Computed values

Task: estimate the HSE06 result for MnCoSi [P6_3/mmc, No. 194].
Answer: net magnetization 1.5 μ_B/atom

Q: What does r2SCAN give for Ta4SiC2Sb [P-6m2]?
A: The ρ_calc is 12.65 g/cm3, the mean nearest-neighbour distance is 2.349 Å, the cell parameter a is 3.305 Å, the c lattice constant is 12.45 Å and the Ta-site bond length averaged over the 3 nearest neighbours is 2.220 Å.

Task: estimate the r2SCAN result for Co2RuZnN [P4/mmm, No. 123].
Answer: G-modulus 110 GPa, modulus of elasticity in tension 284 GPa, Poisson's ratio 0.29, ρ_calc 8.93 g/cm3, K 224 GPa and Ranganathan–Ostoja-Starzewski anisotropy index 0.21

Task: estimate the r2SCAN result for Y2NiIn3 [Pmm2].
Answer: imaginary dielectric function ε_2 (interband only) at 3 eV 13 and imaginary dielectric function ε_2 (interband only) at 5 eV 7.7